First-principles data

| compound | symmetry | method | result |
|---|---|---|---|
| potassium graphite | Fddd | DFT-r2SCAN | mean Bader basin volume (K) 23.7 Å³; mean Bader basin volume (C) 10.4 Å³ |
| LuGeTe3 | P-31m | r2SCAN+rVV10 shifted to the HSE06 gap | refractive index at long wavelengths 3.05; electronic permittivity 9.28; refractive index at 589 nm 3.72; birefringence at long wavelengths 0.394; birefringence at 589 nm 0.658; onset of direct absorption at 1 per μm 1.60 eV |